Simulation summary

- orthorhombic Nb$_7$Ta$_5$ (Cmmm, No. 65): r2SCAN NN Nb–Nb separation 2.85 Å, Ta–Nb nearest-neighbor distance 2.85 Å
- Y6MnBi2 (P-62m): r2SCAN+rVV10 Y–Mn nearest-neighbor distance 2.95 Å, Y–Bi nearest-neighbor distance 3.21 Å
- tetragonal TlPd$_6$Pa (P4/mmm, No. 123): r2SCAN Pa–Pd nearest-neighbor distance 2.84 Å, NN Pd–Pd separation 2.84 Å, Pd–Tl nearest-neighbor distance 2.90 Å
- monoclinic Mg$_3$K$_2$F$_8$ (C2/m, No. 12): r2SCAN Mg–F nearest-neighbor distance 1.97 Å, K–F nearest-neighbor distance 2.55 Å
- monoclinic HoSbO$_4$ (P2$_1$/c, No. 14): r2SCAN Sb–O nearest-neighbor distance 1.94 Å, Ho–O nearest-neighbor distance 2.20 Å
- TiP2Se6 (Fdd2): r2SCAN+rVV10 P–Se nearest-neighbor distance 2.17 Å, Ti–Se nearest-neighbor distance 2.56 Å
- rhombohedral UY$_3$Li$_4$S$_8$ (R$\bar{3}$m, No. 166): r2SCAN Li–S nearest-neighbor distance 2.71 Å, Y–S nearest-neighbor distance 2.74 Å, U–S nearest-neighbor distance 2.78 Å
- K2TiH2F8 (P21/c): r2SCAN H–F nearest-neighbor distance 0.96 Å, Ti–F nearest-neighbor distance 1.85 Å, K–F nearest-neighbor distance 2.66 Å